First-principles data

PBEsol gives ZnPb4Se2Te3 (#160) a unit-cell volume (hexagonal axes, 30 atoms) of 877.1 Å³. rev-vdW-DF2 gives Re2W2S5Te3 (#156) a unit-cell volume (12 atoms) of 240.0 Å³. PBE gives GeSiO3 (Pm-3m) a unit-cell volume (Z = 1) of 47.05 Å³. LAK gives tetragonal CeC2 a unit-cell volume of 100.1 Å³ and a number of formula units Z of 2. PBE predicts that TiZrSn2O6 (#99) has a unit-cell volume of 143.0 Å³ and a number of atoms in the cell of 10. r²SCAN+D4 predicts that Sb4TeSe3I4 (#156) has a unit-cell volume of 410.8 Å³, a number of formula units Z of 1 and a volume per atom of 34.24 Å³. PBE gives Mo2MgCdO8 (#3) a unit-cell volume (12 atoms) of 144.7 Å³. r²SCAN+rVV10 gives TaSb2 (#12) a unit-cell volume of 270.4 Å³ and a number of atoms in the cell of 12.